wurtzite SiGe (space group P63mc) | PET-MAD-S 1.6 (machine-learned potential) | unit cell volume 85.63 Å³ | number of atoms in the cell 4
Cu (space group Fm-3m) | DFT-PBEsol | unit cell volume 45.28 Å³ | number of atoms in the cell 4
monoclinic Ra2AlCmO5 (space group #11) | DFT-r2SCAN | unit cell volume (18 atoms) 312.7 Å³
rhombohedral GeTiO3 (space group #148) | DFT-PBEsol | unit cell volume (hexagonal axes) 420.0 Å³ | number of atoms in the cell 30
tetragonal LiBO2 (space group #115) | DFT-HSE06 | unit cell volume (Z = 1) 27.96 Å³
tetragonal CsCrICl2 (space group #140) | DFT-r2SCAN | unit cell volume (Z = 4) 629.2 Å³ | volume per atom 31.46 Å³
C (space group Fd-3m) | DFT (LDA) | unit cell volume 44.28 Å³ | number of atoms in the cell 8
Hf6RuRh5 (space group Cmmm) | DFT-r2SCAN | unit cell volume (24 atoms) 411.6 Å³
orthorhombic Ag3In3Sn2 (space group #25) | DFT (LDA) | unit cell volume 173.8 Å³ | number of atoms in the cell 8 | volume per atom 21.72 Å³
triclinic Cd2MgZn3O6 (space group #1) | MACE-MPA-0 (machine-learned potential) | unit cell volume 165.3 Å³ | number of atoms in the cell 12 | volume per atom 13.78 Å³
tetragonal Hf2NbZn (space group #123) | DFT-r2SCAN | unit cell volume (4 atoms) 75.20 Å³
orthorhombic Cs2Cd3Te4 (space group #72) | HSEsol | unit cell volume (Z = 4) 1354 Å³